Calculated properties

tetragonal Rh5VNb4 [P4/mmm, No. 123]; r2SCAN meta-GGA; volume of the conventional unit cell: 152.0 Å³; number of formula units Z: 1
trigonal PbVCSn [P3m1, No. 156]; PET-OMat-S (machine-learned potential); volume of the conventional unit cell (Z = 1): 85.46 Å³
Lu4NO3 [Pm-3m]; GAM; volume of the conventional unit cell: 111.9 Å³; number of formula units Z: 1
monoclinic Ru2Y2Si [C2/c, No. 15]; r2SCAN meta-GGA; volume of the conventional unit cell: 392.4 Å³; number of formula units Z: 4
rhombohedral Mo6Li3N8 [R-3m, No. 166]; DFT (PBEsol); volume of the conventional unit cell (hexagonal axes): 518.2 Å³; number of formula units Z: 3; volume per atom: 10.16 Å³
triclinic SnAg2SrS3Se [P1, No. 1]; SevenNet-0 (machine-learned potential); volume of the conventional unit cell (8 atoms): 203.4 Å³
monoclinic Fe3Mn2 [C2/c, No. 15]; r2SCAN meta-GGA; volume of the conventional unit cell (Z = 4): 265.6 Å³; volume per atom: 13.28 Å³
SrAl2Po4 [I422]; HSE06 hybrid DFT; volume of the conventional unit cell: 504.3 Å³; number of formula units Z: 2
tetragonal CuTi3 [P4/mmm, No. 123]; PET-OMAD-S (machine-learned potential); volume of the conventional unit cell: 60.76 Å³; number of atoms in the cell: 4
rhombohedral Sc2LaBO6 [R32, No. 155]; DFT (PBE); volume of the conventional unit cell (hexagonal axes): 367.8 Å³; number of atoms in the cell: 30
tetragonal CuAg2AsSe4 [I-4, No. 82]; GAM; volume of the conventional unit cell (16 atoms): 431.0 Å³
hexagonal Ca3BAsO3 [P63/mmc, No. 194]; r2SCAN meta-GGA; volume of the conventional unit cell: 269.9 Å³; number of atoms in the cell: 16
hexagonal AlAu2Mg [P63/mmc, No. 194]; DFT-LDA; volume of the conventional unit cell: 138.0 Å³; number of atoms in the cell: 8; volume per atom: 17.25 Å³
orthorhombic Nb2ON2F [Cmmm, No. 65]; DFT (PBEsol); volume of the conventional unit cell: 141.0 Å³; number of formula units Z: 2; volume per atom: 11.75 Å³
rhombohedral B2S3 [R-3c, No. 167]; rev-vdW-DF2; volume of the conventional unit cell (hexagonal axes, 30 atoms): 527.4 Å³
orthorhombic SnAuSr2 [Amm2, No. 38]; MACE-MPA-0 (machine-learned potential) (remark: doubtful: it relaxed to a cell whose proportions differ from the given one's by over 8%); volume of the conventional unit cell: 265.5 Å³; number of formula units Z: 2
wurtzite-stannite Cu2MgSiSe4; r2SCAN+rVV10+SOC; volume of the conventional unit cell (16 atoms): 347.1 Å³; volume per atom: 21.69 Å³
hexagonal Mo2Ba3O9 [P63/mmc, No. 194]; r2SCAN+U; volume of the conventional unit cell: 436.5 Å³; number of atoms in the cell: 28
tetragonal V3Ti3C5N [P4/mmm, No. 123]; DFT (PBEsol); volume of the conventional unit cell (12 atoms): 110.6 Å³
cubic SrSbO3 [Pm-3m, No. 221]; r2SCAN meta-GGA; volume of the conventional unit cell (Z = 1): 72.80 Å³; volume per atom: 14.56 Å³
monoclinic ordered Al0.5In0.5N [Cm, No. 8]; DFT (PBE); volume of the conventional unit cell (24 atoms): 313.5 Å³
tetragonal BeLi2GeO4 [I-4, No. 82]; r2SCAN+rVV10; volume of the conventional unit cell (Z = 2): 147.5 Å³; volume per atom: 9.220 Å³
cubic ZnMgRb2F6 [Fm-3m, No. 225]; PET-MAD-S 1.6 (machine-learned potential); volume of the conventional unit cell: 543.1 Å³; number of atoms in the cell: 40
coesite (SiO2); DFT (PBEsol); volume of the conventional unit cell (Z = 16): 562.4 Å³
Pd2NiIn [P4/mmm]; MACE-MPA-0 (machine-learned potential); volume of the conventional unit cell: 61.88 Å³; number of formula units Z: 1
Al4MnPd5 [P4/mmm]; SevenNet-l3i5 (machine-learned potential) (remark: not the ground state; doubtful: it relaxed to a cell whose proportions differ from the given one's by over 8%); volume of the conventional unit cell (Z = 1): 146.9 Å³; volume per atom: 14.69 Å³
trigonal Hg3Mg3S4Te2 [P3m1, No. 156]; MACE-MPA-0 (machine-learned potential); volume of the conventional unit cell: 339.4 Å³; number of atoms in the cell: 12
LaAuSb2 [P4/nmm]; optB88-vdW; volume of the conventional unit cell: 212.7 Å³; number of formula units Z: 2
rhombohedral ordered In0.25Al0.75N [R3m, No. 160]; r2SCAN meta-GGA; volume of the conventional unit cell (hexagonal axes): 279.2 Å³; number of atoms in the cell: 24
tetragonal InSnO4 [I-4m2, No. 119]; MACE-MPA-0 (machine-learned potential); volume of the conventional unit cell (12 atoms): 182.0 Å³
cubic ZnO2; WC; volume of the conventional unit cell: 115.8 Å³; number of formula units Z: 4
cubic InAu2 [Fd-3m, No. 227]; MACE-MPA-0 (machine-learned potential); volume of the conventional unit cell (Z = 8): 503.3 Å³; volume per atom: 20.97 Å³